Computed values

iron oxide Fe4O5 in Cmcm, oxygen diffusion via vacancies, ion charge: -2, path: the easiest by r2SCAN+U on a learned potential's paths => migration barrier Em 0.27 eV
zircon-type YAsO4 in I41/amd, Mg on Y's site, in the growth that favours it most by r2SCAN with HSE06 band edges (remark: further charges may be stable) => formation energy with the Fermi level at midgap 0.99 eV
Pr5As2O10Cl in C2/m by r2SCAN+rVV10 (remark: 4f moments left out) => total magnetic moment per atom 0.00 μB/atom
C10H8N4 in P-1 by r2SCAN+rVV10 => electron band mass 5.80 m_0
intermetallic BaPdZnIn2 in P4/nmm by r²SCAN => volume per atom 25.2 Å3/atom
magnesium zinc indium fluoride MgZnIn2F6 in Fm-3m by HSE06 => calculated electronic band gap 3.61 eV
β-FeP4 by r²SCAN => shortest Fe–P bond length 2.18 Å, P–P nearest-neighbor distance 2.18 Å
zirconium bromide ZrBr2 in P63/mmc, temperature: 600, bands: hse06, carriers: electrons, doping: 19 by phonons at Γ and the response to a field (r2SCAN+D4) => static dielectric constant used in AMSET 9.7, effective polar-optical-phonon (POP) energy 31 meV
CsAg2Br2F in P21/m by r2SCAN+rVV10 => Cs 5p orbital occupancy per atom 6.0, normalized first moment of the occupied Cs 5p projected density of states about the VBM -7.54 eV, Ag 4d orbital occupancy per atom 9.9, normalized first moment of the occupied Ag 4d projected density of states about the VBM -2.23 eV, Br 4p orbital occupancy per atom 5.6, normalized first moment of the occupied Br 4p projected density of states about the VBM -2.38 eV
orthorhombic Pb3O4(100) on a tetragonal SnO2(110) substrate by r2SCAN+rVV10 => ideal work of separation (W_sep) 0.74 J/m², shortest film–substrate distance 2.09 Å, dipole-induced potential shift at the interface -0.68 eV
C12H7NO3 in P-1 by r2SCAN+SOC => magnitude of the valence-band spin splitting 0.00 meV, valence-band spin-splitting coefficient α 0.00 eV Å, conduction-electron spin splitting 0.00 meV, conduction-band spin-splitting constant α 0.00 eV Å
yttrium chromium carbide Y2Cr2C3 in C2/m, +2% biaxial strain parallel to (001) by LDA => density of states within about 0.2 eV of the Fermi energy 0.686 states/eV per atom
intermetallic TiPtIn2 in Cmcm by r²SCAN => principal component of the electric field gradient at the titanium site -2.52 ×10²¹ V/m², Ti quadrupolar asymmetry parameter ηQ 0.16, magnitude of the Ti quadrupole coupling constant 15.1 MHz, frequency of the uppermost Ti NQR line 3.22 MHz, principal component of the electric field gradient at the indium site 10.1 ×10²¹ V/m², In quadrupolar asymmetry parameter ηQ 0.75
intermetallic WPt5 in P-62m, +2% [1-100] uniaxial strain by r²SCAN => average transverse strain -0.682 %
cobalt indium titanium sulfide CoInTiS3 in P21/m by r2SCAN and PBEsol+U => static dielectric constant κ 31.8
NbVS2Se2 in P-3m1, spins ferromagnetic by r2SCAN+rVV10 => density of states within about 0.4 eV of the Fermi energy 0.545 states/eV per atom, spin polarization ratio near the Fermi energy 40.54 %, largest on-site spin moment 1.309 μB
intermetallic SrAu4Ga2Sn in R-3m by r²SCAN => principal component of the electric field gradient at the strontium site -0.54 ×10²¹ V/m², Sr quadrupolar asymmetry parameter ηQ 0.00, magnitude of the Sr quadrupole coupling constant 3.96 MHz, frequency of the uppermost Sr NQR line 0.661 MHz, principal component of the electric field gradient at the gallium site 10.3 ×10²¹ V/m², Ga quadrupolar asymmetry parameter ηQ 0.00
Ge, sulfur–bismuth complex (S_Ge–Bi_Ge) by r²SCAN => pair binding energy ((Bi_Ge–S_Ge)⁺¹ formed from Bi_Ge⁺¹ + S_Ge⁰, isolated defects minus complex) 1.15 eV
intermetallic Rh5CuAl4 in P4/mmm by r²SCAN => modulus of rigidity 111 GPa, Young modulus 283 GPa, Poisson's ratio 0.28, mass per unit volume 8.70 g cm⁻³, bulk modulus under hydrostatic loading 213 GPa, universal elastic anisotropy index 0.07
MgZnSSe in Pm, -0.8% biaxial strain parallel to (001) by r²SCAN => calculated electronic band gap 2.60 eV
monoclinic ZnSiO3(100) on a cubic Si(111) substrate by r2SCAN+rVV10 with HSE06 band edges => hole barrier from ZnSiO3 into Si -3.20 eV, electron barrier from Si into ZnSiO3 1.24 eV
potassium tin bromide K2SnBr4 in P21212 by r2SCAN+rVV10 => calculated minimum direct band gap 3.03 eV, calculated SOC-corrected band gap 2.48 eV
yttrium copper tungsten oxide YCuW2O8 in P2/c by r²SCAN => specific heat capacity at constant volume cV (T = 298 K) 0.349 kJ/(kg K)
sodium uranium oxide Na2UO4 in P2/m by HSE06 => calculated electronic band gap 3.22 eV
copper fluoride CuF3 in P6322, absolute temperature 300 K by r²SCAN => 50% quantile of the κL-weighted phonon frequency distribution for a 100 nm grain size 111 cm⁻¹, 90% quantile of the κL-weighted phonon frequency distribution for a 100 nm grain size 238 cm⁻¹
intermetallic La6CoIrSn2 in C2/m by r²SCAN => lightness in the CIE L*a*b* color space 76, CIE a* 0.00, CIELAB b* (+ yellow, − blue) -2, chroma C* 2
a-Al21.1Si11.3La5.3O62.3 by r2SCAN+rVV10 (remark: a learned potential made the glass; this method failed its lab check; its conductivities tend to be low) => AF thermal conductivity at 300 K 0.974 W/m-K, thermal diffusivity D at T = 300 K 0.447 mm²/s
beta-NaFeO2-type LiGaS2 by r2SCAN+D3 => formation energy -1.21 eV per atom
SnSe2 in Pa-3, (221) surface by r²SCAN => surface energy per unit area 0.07 J/m²
NaBaAuSnS4 in I-4 by r2SCAN+rVV10 => mean Bader charge on sodium atoms 0.85 e, mean Bader charge on barium atoms 1.53 e, mean Bader charge on gold atoms 0.13 e, mean Bader charge on tin atoms 1.56 e, mean Bader charge on sulfur atoms -1.02 e
intermetallic TiNbAl6 in C2/m, neutral missing aluminum atom (next to 8 Al, 1 Nb and 3 Ti), 24-atom simulation cell by r²SCAN => average outward displacement of the defect's nearest neighbors -0.030 Å, maximum atomic displacement in the host lattice 0.097 Å
intermetallic YPdAl6 in P4/mmm by r²SCAN => principal component of the electric field gradient at the yttrium site 4.43 ×10²¹ V/m², Y quadrupolar asymmetry parameter ηQ 0.00, principal component of the electric field gradient at the palladium site 2.31 ×10²¹ V/m², Pd quadrupolar asymmetry parameter ηQ 0.00, magnitude of the Pd quadrupole coupling constant 36.9 MHz, frequency of the uppermost Pd NQR line 11.1 MHz